Task: estimate the OFR2 result for PbAgLa (space group P6_3mc).
Answer: volume of the unit cell 159.8 Å³ and number of atoms in the cell 6

Q: What does MACE-MPA-0 (machine-learned potential) give for α-PbO2-type GeO2 (space group Pbcn)?
A: The cell volume V is 114.7 Å³, the number of formula units Z is 4 and the volume per atom is 9.557 Å³.